First-principles data

CsC2O2 (C2/m) by r²SCAN+rVV10 (remark: without LO-TO splitting) => highest optical phonon frequency at Γ 1788 1/cm
silver gallium telluride (I-42d) by DFT-PBEsol (remark: without LO-TO splitting) => highest optical phonon frequency at Γ 201 1/cm
Mg2SnSiO6 (R3) by rigid-ion Morse (force field) (remark: without LO-TO splitting) => highest optical phonon frequency at Γ 830 1/cm
Ti3AlGe (Pm-3m) by DFT-PBE (remark: without LO-TO splitting) => highest optical phonon frequency at Γ 481 1/cm
magnesium germanium nitride (R-3m) by SevenNet-l3i5 (machine-learned potential) (remark: without LO-TO splitting) => highest optical phonon frequency at Γ 653 1/cm
alpha-molybdenum monoboride by DFT-PBEsol (remark: without LO-TO splitting) => highest optical phonon frequency at Γ 672 1/cm
KNbB2O6 (Cc) by r²SCAN+rVV10 (remark: without LO-TO splitting) => highest optical phonon frequency at Γ 1422 1/cm
barium sulfide (Fm-3m), on the lattice of PbS by DFT (LDA) (remark: without LO-TO splitting) => highest optical phonon frequency at Γ 219 1/cm; vs expt.: unstrained BaS (NaCl type, Fm-3m): zone-centre TO phonon = 158 cm⁻¹
TiTaNb2 (P4mm) by PET-OMat-S (machine-learned potential) (remark: without LO-TO splitting) => highest optical phonon frequency at Γ 208 1/cm
lithium orthoborate (P6_3/m) by r²SCAN+rVV10 (remark: without LO-TO splitting) => highest optical phonon frequency at Γ 1306 1/cm
DySBr (Pmmn) by r²SCAN+D4 (remark: without LO-TO splitting) => highest optical phonon frequency at Γ 311 1/cm
Ag3AsBr6 (C2/m) by DFT (r2SCAN) (remark: without LO-TO splitting) => highest optical phonon frequency at Γ 157 1/cm